First-principles data

r2SCAN+rVV10 run on ScS₂ (space group Immm) finished: unit cell volume = 229.6 Å³, number of atoms in the cell = 12
DFT-LDA run on HfB (space group Cmcm) finished: cell volume V = 99.15 Å³, number of atoms in the cell = 8
SOGGA11 run on NpNi2 (space group Fd-3m) (remark: doubtful: the cell isn't fully relaxed) finished: unit-cell volume (24 atoms) = 326.7 Å³
r2SCAN meta-GGA run on CoNi₆Cu₅ (space group Immm) finished: unit cell volume (Z = 2) = 261.6 Å³, volume per atom = 10.90 Å³
r2SCAN meta-GGA run on NaSi₂BO₆ (space group C2) finished: unit-cell volume (40 atoms) = 474.8 Å³
LAK run on 2H-AlP finished: conventional cell volume = 83.11 Å³, number of formula units Z = 2
r2SCAN meta-GGA run on MgCo4B4 (space group Cmme) finished: unit cell volume (36 atoms) = 343.4 Å³
r2SCAN meta-GGA run on CdAl₄P₄Se (space group R3m) finished: cell volume V (hexagonal axes, Z = 3) = 654.9 Å³
MN15 run on spinel Mg₂GeO₄ finished: unit cell volume = 562.9 Å³, number of atoms in the cell = 56
r2SCAN meta-GGA run on Mg₂CdZnSe₄ (space group I4̄2m) finished: cell volume V = 414.9 Å³, number of formula units Z = 2, volume per atom = 25.93 Å³
DFT (PBEsol) run on wurtzite AlAs (space group P6₃mc) (remark: doubtful) finished: cell volume = 91.84 Å³, number of formula units Z = 2
DFT (PBEsol) run on Cs2NaBiCl6 (space group Fm-3m) finished: unit cell volume (40 atoms) = 1261 Å³, volume per atom = 31.52 Å³
PET-OMat-S (machine-learned potential) run on Ag₃Ga₃Sn₂ (space group Pmm2) finished: unit cell volume (Z = 1) = 166.5 Å³, volume per atom = 20.81 Å³
DFT (PBEsol) run on CsY2TlTe4 (space group P-6m2) finished: unit cell volume = 282.8 Å³, number of formula units Z = 1
r2SCAN meta-GGA run on La₃Sn₂Si (space group Cmcm) finished: unit cell volume (24 atoms) = 726.0 Å³
DFT (PBE) run on cinnabar-type HgTe finished: unit cell volume = 198.4 Å³, number of formula units Z = 3, volume per atom = 33.07 Å³
EAM (force field) run on Ta₃W₂Co (space group Cmmm) finished: volume of the conventional unit cell = 387.3 Å³, number of formula units Z = 4
r2SCAN meta-GGA run on Ba7Pt5 (space group C2/m) finished: volume of the unit cell (Z = 2) = 851.5 Å³
DFT (PBEsol) run on RhAgNiAl₅ (space group P3m1) finished: cell volume V (8 atoms) = 120.4 Å³
r2SCAN meta-GGA run on TaNb₅Se₈ (space group Pm) finished: unit-cell volume = 307.7 Å³, number of formula units Z = 1
PET-OMAD-S (machine-learned potential) run on Sn2Cd2SeTe3 (space group Cmmm) finished: unit cell volume (16 atoms) = 441.4 Å³
r2SCAN+rVV10 run on RaCa4Te5 (space group C2/m) finished: cell volume V = 696.8 Å³, number of formula units Z = 2
GFN1-xTB (tight binding) run on SnSi₅C₆ (space group C2) finished: volume of the conventional unit cell (Z = 2) = 276.9 Å³
r2SCAN+rVV10 run on Bi₂ZrSnS₆ (space group Cmc2₁) finished: cell volume = 4128 Å³, number of atoms in the cell = 160
DFT (PBE) run on Cu₂GaAlO₄ (space group C2/m) finished: cell volume = 173.1 Å³, number of formula units Z = 2, volume per atom = 10.82 Å³
DFT (PBEsol) run on ordered In₀.₇₅Al₀.₂₅ (space group P4/mmm) finished: unit cell volume = 93.45 Å³, number of atoms in the cell = 4, volume per atom = 23.36 Å³
DFT (PBEsol) run on yttrium gallium garnet (Y₃Ga₅O₁₂) finished: volume of the conventional unit cell = 1843 Å³, number of atoms in the cell = 160
DFT (PBE) run on Na₄PNF₂ (space group P3m1) finished: unit cell volume = 135.7 Å³, number of atoms in the cell = 8, volume per atom = 16.96 Å³
SevenNet-l3i5 (machine-learned potential) run on Co₂AgCu (space group Pmma) finished: unit cell volume (Z = 2) = 104.5 Å³
r2SCAN meta-GGA run on MgMoO4 (space group Cmcm) finished: cell volume V = 313.9 Å³, number of formula units Z = 4
r2SCAN meta-GGA run on Fe₂Ni₈Rh (space group C2/m) finished: volume of the conventional unit cell (22 atoms) = 244.9 Å³
r2SCAN+rVV10 run on KY₂InTe₄ (space group R3̄m) finished: volume of the conventional unit cell (hexagonal axes) = 818.6 Å³, number of atoms in the cell = 24